According to r2SCAN, cubic Al12NiSc4 [Im-3m] has an ε_2 at 0.5 eV excluding the intraband (Drude) term of 75, an ε_2 at 0.75 eV excluding the intraband (Drude) term of 64, an ε_2 at 1 eV excluding the intraband (Drude) term of 37, an ε_2 at 1.25 eV excluding the intraband (Drude) term of 28, an ε_2 at 1.5 eV excluding the intraband (Drude) term of 31 and an ε_2 at 2 eV excluding the intraband (Drude) term of 28.
At the r²SCAN+rVV10 level, InBi3 [C222] shows an ε_2 at 3 eV excluding the intraband (Drude) term of 6.2 and an ε_2 at 5 eV excluding the intraband (Drude) term of 4.3.
According to r2SCAN, cubic Ti3CuSr4O12 [Im-3m] has an ε_2 at 0.5 eV excluding the intraband (Drude) term of 7.9, an ε_2 at 0.75 eV excluding the intraband (Drude) term of 5.4, an ε_2 at 1 eV excluding the intraband (Drude) term of 5.1, an ε_2 at 1.25 eV excluding the intraband (Drude) term of 4.6, an ε_2 at 1.5 eV excluding the intraband (Drude) term of 3.2 and an ε_2 at 2 eV excluding the intraband (Drude) term of 3.6.
According to r2SCAN, trigonal Al2Ni3Mn [P-3m1] has an ε_2 at 0.5 eV excluding the intraband (Drude) term of 81, an ε_2 at 0.75 eV excluding the intraband (Drude) term of 62, an ε_2 at 1 eV excluding the intraband (Drude) term of 30, an ε_2 at 1.25 eV excluding the intraband (Drude) term of 24, an ε_2 at 1.5 eV excluding the intraband (Drude) term of 16 and an ε_2 at 2 eV excluding the intraband (Drude) term of 17.
At the r²SCAN+rVV10 level, cubic RhBaSb [P2_13] shows an ε_2 at 3 eV excluding the intraband (Drude) term of 5.9 and an ε_2 at 5 eV excluding the intraband (Drude) term of 6.2.
According to r2SCAN, tetragonal Mn2NbZr [P4/mmm] has an ε_2 at 3 eV excluding the intraband (Drude) term of 14 and an ε_2 at 5 eV excluding the intraband (Drude) term of 11.
At the r2SCAN level, hexagonal Pt3Ca5 [P6_3/mcm] shows an ε_2 at 0.5 eV excluding the intraband (Drude) term of 42, an ε_2 at 0.75 eV excluding the intraband (Drude) term of 42, an ε_2 at 1 eV excluding the intraband (Drude) term of 26, an ε_2 at 1.25 eV excluding the intraband (Drude) term of 28, an ε_2 at 1.5 eV excluding the intraband (Drude) term of 28 and an ε_2 at 2 eV excluding the intraband (Drude) term of 13.
At the r2SCAN level, hexagonal SnPdPr [P-62m] shows an ε_2 at 0.5 eV excluding the intraband (Drude) term of 15, an ε_2 at 0.75 eV excluding the intraband (Drude) term of 20, an ε_2 at 1 eV excluding the intraband (Drude) term of 34, an ε_2 at 1.25 eV excluding the intraband (Drude) term of 30, an ε_2 at 1.5 eV excluding the intraband (Drude) term of 31 and an ε_2 at 2 eV excluding the intraband (Drude) term of 19.
At the r2SCAN level, tetragonal Cu9BaGe4 [I4/mcm] shows an ε_2 at 0.5 eV excluding the intraband (Drude) term of 40, an ε_2 at 0.75 eV excluding the intraband (Drude) term of 46, an ε_2 at 1 eV excluding the intraband (Drude) term of 55, an ε_2 at 1.25 eV excluding the intraband (Drude) term of 42, an ε_2 at 1.5 eV excluding the intraband (Drude) term of 34 and an ε_2 at 2 eV excluding the intraband (Drude) term of 29.
At the r2SCAN level, tetragonal Mo4V3Nb [P4/mmm] shows an ε_2 at 3 eV excluding the intraband (Drude) term of 22 and an ε_2 at 5 eV excluding the intraband (Drude) term of 16.
According to r2SCAN, tetragonal Sn3Ir4Sr2Ge [P-4m2] has an ε_2 at 3 eV excluding the intraband (Drude) term of 8.3 and an ε_2 at 5 eV excluding the intraband (Drude) term of 5.8.
According to r2SCAN, trigonal Zr3CBiN [P-3m1] has an ε_2 at 3 eV excluding the intraband (Drude) term of 10 and an ε_2 at 5 eV excluding the intraband (Drude) term of 9.2.